Formula; Space group; Functional; Result
RbInH4; I4_1/a, tetragonal; r2SCAN+rVV10; unit cell volume (24 atoms) 429.4 Å³
IrOS; P3m1, trigonal; rev-vdW-DF2; "cell volume V 43.18 Å³; number of formula units Z 1"
Yb3SiO; Pnma; r2SCAN+rVV10; "volume of the conventional unit cell 394.2 Å³; number of formula units Z 4"
Sn3AsTe2; I4/mmm, tetragonal; MACE-MPA-0 (machine-learned potential); "cell volume 357.5 Å³; number of atoms in the cell 12"
LaYAgCu; F-43m, cubic; PET-OMAD-S (machine-learned potential); "unit cell volume 375.6 Å³; number of atoms in the cell 16; volume per atom 23.47 Å³"
TlAgSe2; P-31m, trigonal; vdW-DF3-opt2; "volume of the unit cell 676.8 Å³; number of formula units Z 6"
PtCu; P3m1, trigonal; PET-MAD-S 1.6 (machine-learned potential); "unit cell volume 81.85 Å³; number of formula units Z 3"
Sc4ZrNi2Bi; I4/mcm, tetragonal; r²SCAN; "unit cell volume (Z = 4) 656.3 Å³; volume per atom 20.51 Å³"
MnFe5B3; C222; r²SCAN; conventional cell volume (Z = 4) 334.8 Å³
Zr6CuSn; Pm-3, cubic; PBEsol; "unit cell volume (Z = 1) 163.6 Å³; volume per atom 20.45 Å³"
TaMo5W3; Imm2, orthorhombic; PBEsol; "cell volume 281.4 Å³; number of formula units Z 2; volume per atom 15.63 Å³"
MgHgZn2Te2Se2; C2, monoclinic; SevenNet-0 (machine-learned potential); "volume of the unit cell 467.0 Å³; number of formula units Z 2; volume per atom 29.19 Å³"